Simulation summary

r²SCAN gives tetragonal La4Co (I41/amd) an electronic density of states at the Fermi level N(E_F) of 1.18 per eV per atom.
r²SCAN gives a neutral Zn vacancy in ZnSc4N2S (P-6m2) (Zn-rich) a formation energy without structural relaxation of 1.29 eV.
PBEsol gives tetragonal Fe6MnGe (P4/mmm) a density ρ of 8.655 g/cm³, a mean nearest-neighbour distance of 2.421 Å, a unit-cell parameter a of 3.948 Å, a c-axis lattice parameter of 5.696 Å and a mean distance between the manganese site and the 8 closest atoms of 2.408 Å.
r²SCAN predicts that orthorhombic Sc2HfCu4Si4 (Immm) has a n(Sc 3d) per atom summed over filled states of 2.0, a centroid of the occupied Sc 3d PDOS (E_F = 0) of -2.62 eV, a n(Hf 5d) per atom summed over filled states of 3.2, a centroid of the occupied Hf 5d PDOS (E_F = 0) of -2.84 eV, a n(Cu 3d) per atom summed over filled states of 9.7 and a centroid of the occupied Cu 3d PDOS (E_F = 0) of -4.12 eV.
r²SCAN gives L12 MgAg3 a calculated band gap of 0.00 eV.
r2SCAN+SOC predicts that electrons in monoclinic aluminum niobate has a maximum power factor per unit relaxation time (PF/τ) at room temperature of 13 ×10¹⁰ W/(m K² s), a maximum power factor per unit relaxation time (PF/τ) at 600 K of 27 ×10¹⁰ W/(m K² s) and a maximum power factor per unit relaxation time (PF/τ) at 900 K of 40 ×10¹⁰ W/(m K² s).
r²SCAN gives tetragonal CeGdO2Te (I4mm) a Ce-projected spin moment magnitude from a calculation with spin-orbit coupling of 0.89 Bohr magnetons and a Gd-projected spin moment magnitude from a calculation with spin-orbit coupling of 6.83 Bohr magnetons.
r²SCAN gives a random alloy of SrRuAsO6 (P-31m) a mixing enthalpy of 9.5 meV atom⁻¹, a regular solution parameter Ω of 0.171 eV per shared site, a density ρ of 5.04 g/cm³ and a relative volume deviation from Vegard's law of 0.3 %.